Calculated properties

When barium nickel tetrafluoride (#36) is calculated with PET-OMat-S (machine-learned potential), the cell volume is 367.9 Å³ and the number of atoms in the cell is 24.
We ran r2SCAN+D3(BJ) on B$_{2}$NP (#187) and found that its cell volume is 52.76 Å³, its number of atoms in the cell is 4 and its volume per atom is 13.19 Å³.
When tantalum carbide (Ta$_{4}$C$_{3}$) (#12) is calculated with DFT (r2SCAN), the cell volume is 172.5 Å³ and the number of formula units Z is 2.
We ran PET-OMat-S (machine-learned potential) on palladium indium arsenide (Pd$_{2}$InAs) (#31) and found that its cell volume is 146.1 Å³, its number of formula units Z is 2 and its volume per atom is 18.27 Å³.
We ran DFT (r2SCAN) on scandium niobium boride (ScNb$_{2}$B$_{4}$) (#71) and found that its cell volume (14 atoms) is 150.4 Å³.
When PtGa2V2Te7 (R3m) is calculated with r2SCAN+D4, the cell volume (hexagonal axes) is 994.7 Å³ and the number of formula units Z is 3.
We ran r2SCAN+rVV10 on C$_{4}$H$_{3}$N$_{3}$O$_{4}$ (#14) and found that its cell volume (56 atoms) is 539.8 Å³.
When Cu2CdSnTe2S2 (Fmm2) is calculated with DFT (r2SCAN), the cell volume (32 atoms) is 814.7 Å³.
We ran rev-vdW-DF2 on InAgO (P4/mmm) and found that its cell volume (Z = 1) is 53.52 Å³.
We ran DFT-PBE on Li$_{4}$I$_{3}$Cl (#221) and found that its cell volume is 200.7 Å³, its number of formula units Z is 1 and its volume per atom is 25.09 Å³.
We ran DFT (r2SCAN) on ScNi3Zn2 (P6/mmm) and found that its cell volume is 81.54 Å³ and its number of formula units Z is 1.
When cubic perovskite rubidium trifluoromanganate is calculated with HSEsol, the cell volume is 73.95 Å³, the number of atoms in the cell is 5 and the volume per atom is 14.79 Å³.